Simulation summary

Crystal & Space group & Method & Computed fundamental gap including spin–orbit effects [eV] \\
\hline
tetragonal Ba2Bi & I4/mmm, tetragonal & r2SCAN+rVV10 & 0.00 \\